* Fe4Rh3Ir (Pmmm): DFT (r2SCAN) 3d-projected local density of states at the Fermi level per eV per iron atom 1.24, 4d-projected local density of states at the Fermi level per eV per rhodium atom 0.29, 5d-projected local density of states at the Fermi level per eV per iridium atom 0.21
* ilmenite-type ZnTiO3, [0001] axis strained by +2.25%, remaining dimensions unchanged: r²SCAN+D3(BJ)-ATM min. optical phonon freq. at Γ (imag. as negative) 129.8 cm⁻¹, orientationally averaged electronic relative permittivity ε_r,∞ 5.282, long-wavelength index of refraction (isotropic average) 2.298, Δn (n_e − n_o) -0.210
* α-Mg2V2O7 (P21/c), interstitial Mg, in the growth that favours it most: r²SCAN with HSE06 band edges (remark: further charges may be stable) defect formation enthalpy with the Fermi energy at midgap 0.73 eV
* V2Co9Al (P4/mmm): DFT (r2SCAN) plasma energy ħω_p 3.46 eV, root-mean-square Fermi velocity 2.42 ×10⁵ m/s, ρ_0λ product 11.5 ×10⁻¹⁶ Ω m², smallest principal plasma frequency 2.67 eV, maximum Drude plasma frequency 3.79 eV, figure of merit ρλ along the optimal transport axis 9.18 ×10⁻¹⁶ Ω m²
* Sc5MgSn3 (P63/mcm): DFT (r2SCAN) total spin magnetic moment with spin-orbit coupling 2.56 μB per formula unit
* Nb12WSn3 (Pmmm): DFT (r2SCAN) 4d-projected local density of states at the Fermi level per eV per niobium atom 0.94, 5d-projected local density of states at the Fermi level per eV per tungsten atom 0.34, 5s-projected local density of states at the Fermi level per eV per tin atom 0.025, 5p-projected local density of states at the Fermi level per eV per tin atom 0.16
* Zr3TiSi4 (Pm): DFT (r2SCAN) shear modulus 98.5 GPa, elastic modulus (E) 242 GPa, Poisson's ratio (μ) 0.23, D_calc 5.30 g/cm3, bulk modulus −V(∂P/∂V) 149 GPa, universal anisotropy index (5G_V/G_R + K_V/K_R − 6) 0.33
* Ni(HSeO3)2·4H2O (C2/c): r²SCAN+U+rVV10 and HSE06 frequency of the strongest IR mode 3190 cm⁻¹, integrated intensity of the strongest infrared absorption band 5689 km/mol, total infrared intensity 28160 km/mol, maximum polar-mode LO frequency ω_LO 3501 cm⁻¹